When Ag3VO4 (silver orthovanadate) [C2/c, no. 15] is calculated with r²SCAN, the cell volume V (32 atoms) is 463.0 Å³ and the volume per atom is 14.47 Å³.
We ran SG4 on Zn3CdIn2P2N8 [P1] and found that its volume of the unit cell is 190.0 Å³ and its number of formula units Z is 1.
We ran r²SCAN on NaAg4GaO4 [C2221] and found that its volume of the conventional unit cell is 606.4 Å³ and its number of formula units Z is 4.
We ran PET-MAD-S 1.6 (machine-learned potential) on LiCsGeF6 [P312, no. 149] and found that its unit cell volume is 149.6 Å³ and its number of formula units Z is 1.
We ran r²SCAN+rVV10 on TlCsP2S6 [C2, no. 5] and found that its conventional cell volume is 531.8 Å³ and its number of formula units Z is 2.
When BiI (bismuth monoiodide) [Fm-3m, no. 225] is calculated with r²SCAN+D3(BJ), the unit-cell volume (8 atoms) is 295.7 Å³.
We ran r²SCAN on NaPS2 [C2/c, no. 15] and found that its unit cell volume is 345.3 Å³ and its number of atoms in the cell is 16.
When Ba3Zn2O5 [Immm] is calculated with r²SCAN+rVV10, the cell volume V (Z = 2) is 332.2 Å³.
When the Fe-Ga-Al compound FeGa2Al6 [P-62m, no. 189] is calculated with GGA-PBEsol, the unit cell volume is 138.6 Å³ and the number of formula units Z is 1.
When Lu4O5S [P21/m, no. 11] is calculated with r²SCAN, the cell volume V is 279.4 Å³ and the number of formula units Z is 2.
When rock-salt BaSe [Fm-3m] is calculated with PET-MAD-S 1.6 (machine-learned potential), the conventional cell volume is 292.3 Å³ and the number of atoms in the cell is 8.
When the Sr-Mg-Bi compound SrMg2Bi2 [I4/mmm, no. 139] is calculated with r²SCAN, the conventional cell volume (Z = 2) is 310.4 Å³.
When titanium gallium nitride (Ti2GaN) [R-3m, no. 166] is calculated with r²SCAN, the unit cell volume (hexagonal axes) is 155.1 Å³ and the number of atoms in the cell is 12.
We ran HSE06+D3 on tetragonal RhTi and found that its unit cell volume is 27.86 Å³ and its number of atoms in the cell is 2.
We ran GGA-PBEsol on yttrium cobalt molybdenum oxide (Y2CoMoO6) [R-3, no. 148] (remark: not the ground state) and found that its unit cell volume (hexagonal axes, Z = 3) is 336.0 Å³.
We ran WC on the Lu-Ru compound LuRu2 [Fd-3m, no. 227] and found that its conventional cell volume (24 atoms) is 402.1 Å³.